Formula & Space group & System & Method & Remark & Net moment [μB per atom] \\
\hline
RbAlTi2N4 & R-3m & - & r2SCAN+rVV10 & - & 0.00 \\
titanium cobalt boride (TiCo$_{3}$B$_{2}$) & P6/mmm, no. 191 & - & DFT-r2SCAN & the magnetic order is undecided & 0.00 \\
PtSeS & F-43m, no. 216 & - & DFT-HSE06 & - & 0.00 \\
rubidium silver hafnium selenide (RbAgHfSe$_{3}$) & P2$_{1}$/m, no. 11 & - & r2SCAN+rVV10 & - & 0.00 \\
aluminum tantalum telluride (AlTa$_{4}$Te$_{8}$) & F-43m, no. 216 & - & DFT-r2SCAN & the magnetic order is undecided & 0.05 \\
tantalum niobium vanadium telluride (TaNb$_{2}$VTe$_{8}$) & R3m, no. 160 & - & r2SCAN+rVV10 & - & 0.29 \\
strontium zirconium niobium oxide (Sr$_{7}$Zr$_{4}$Nb$_{4}$O$_{24}$) & R3, no. 146 & - & DFT-PBEsol & - & 0.00 \\
intermetallic Fe$_{2}$GaAl & Pmmm, no. 47 & - & DFT-r2SCAN & - & 0.00 \\
BaCoSiO$_{6}$ & P312, no. 149 & at the lattice parameters of BaIrSiO$_{6}$ & MN15-L & - & 0.33 \\
intermetallic W$_{2}$CoPt & Pmmm, no. 47 & - & DFT-r2SCAN & - & 0.26 \\
NbFeSb half-Heusler & - & - & r2SCAN+D4 & - & 0.00 \\
MnCo4Ni & P2/m & on the lattice of MnCo4Pd & DFT-r2SCAN & - & 1.99 \\
Rh2Si & Pnma & - & DFT-r2SCAN & - & 0.00 \\
EuTiV2O8 & C2 & - & DFT-r2SCAN & - & 0.58 \\
CeMgRu & C2/m & - & DFT-r2SCAN & - & 0.00 \\
lithium silver vanadium sulfide (LiAg$_{2}$VS$_{4}$) & Pmn2$_{1}$, no. 31 & - & DFT-r2SCAN & - & 0.00 \\